First-principles data

MACE-MPA-0 (machine-learned potential) predicts that PbBi$_2$ZrO$_6$ (space group R3) has a unit cell volume (hexagonal axes, 30 atoms) of 500.6 Å³.